Simulation summary

formula  space group  case  theory  result
Y2Cu3Zn  Cm, No. 8  -  r2SCAN  E_above_hull 6 meV atom⁻¹; E_coh 3.86 eV atom⁻¹; DOS at the Fermi level 0.64 per eV per atom; Sommerfeld parameter γ from the bare DOS at E_F 9.00 mJ/(mol K²); crystal density 6.65 g/cm³
Tl2CuCl2Br2  I4/mmm, No. 139  +2% biaxial strain in the (110) plane, other dimensions held  PBEsol+DMFT  coefficient of the T-linear term in the electronic heat capacity 16.555 mJ/(mol K²)